Computed values

At the r2SCAN+U+rVV10 shifted to the HSE06 gap level, Tl2HgMnBr6 (#2) shows a theoretical absorption edge offset above E_g of 0.55 eV, a direct-transition absorption onset at α = 10 × 10⁴ cm⁻¹ of 3.08 eV, a direct contribution to the absorption coefficient at 589 nm of 0.022 per μm and a maximum theoretical PV efficiency for a 0.5-micrometer-thick absorber (direct absorption only) of 10.2 %.